formula	space group	functional	remark	enthalpy of mixing ΔH_mix from the P-31m end members BaCa2Br6 and BaCa2I6 [meV atom⁻¹]
BaCa2I5Br	Cm	r²SCAN+D4	doubtful: it includes the strain energy of another functional's geometry	1.419